r²SCAN gives Cu3Al2Se6 (I-42d) an energy above hull of 92 meV/atom, a cohesive energy of 3.59 eV/atom, a states at Fermi level of 0.70 per eV per atom, an unenhanced Sommerfeld coefficient of 18.1 mJ/(mol K²) and a density of 4.88 g/cm³.

r²SCAN predicts that Cu9In4 with Zn on 7 of 36 Cu sites and Sb on 3 of 16 In sites (remark: it fails the test of stability) has a volume change on forming from the elements of -8.02 %, a heat of formation of 0.0222 eV/atom and an energy above competing phases of 0.10 eV/atom.

r²SCAN gives Sc4Zn3Sn (R-3m) an energy above hull of 54 meV/atom, a cohesive energy of 3.44 eV/atom, a states at Fermi level of 0.67 per eV per atom, an unenhanced Sommerfeld coefficient of 12.64 mJ/(mol K²), a density of 5.28 g/cm³ and a formation energy with spin-orbit coupling of -0.469 eV/atom.

r2SCAN, harmonic, at constant volume gives BaSr2Ti2O7 (I4/mmm) a harmonic heat capacity at 298 K by r2SCAN of 246 J/(mol K).